MgInGaTe4 (I-4, #82) by the study of doping limits (r2SCAN+rVV10, against HSE06's band edges) -> n-type doping limit below the conduction-band bottom 0.67 eV, p-type doping limit above the valence-band top 0.74 eV, lower doping limit 0.67 eV
zinc-blende BeTe by the study of doping limits (r2SCAN, against HSE06's band edges) -> n-type doping limit below the conduction-band bottom 0.624 eV, p-type doping limit above the valence-band top -0.97 eV
Li2ZnSnS4 (Pmn21, #31) by the study of doping limits (r2SCAN+rVV10, against HSE06's band edges) -> n-type doping limit below the conduction-band bottom 0.81 eV, p-type doping limit above the valence-band top 0.93 eV, higher doping limit 0.93 eV
Sr2PH (P21/c) by the study of doping limits (r2SCAN+rVV10, against HSE06's band edges) -> n-type doping limit below the conduction-band bottom -0.11 eV, p-type doping limit above the valence-band top 0.60 eV, higher doping limit 0.60 eV
TiSn4O10 (P-1, #2) by the study of doping limits (r2SCAN, against HSE06's band edges) -> n-type doping limit below the conduction-band bottom -0.738 eV
Na2ZrO3 (C2/m) by the study of doping limits (r2SCAN, against HSE06's band edges) -> n-type doping limit below the conduction-band bottom 0.55 eV
Sn2As2Se5 (P-3m1) by the study of doping limits (r2SCAN+rVV10, against HSE06's band edges) -> n-type doping limit below the conduction-band bottom 0.95 eV, p-type doping limit above the valence-band top 0.30 eV
Ag2CdGeSe2S2 (C2, #5) by the study of doping limits (r2SCAN+rVV10, against HSE06's band edges) -> n-type doping limit below the conduction-band bottom 0.253 eV, p-type doping limit above the valence-band top 0.31 eV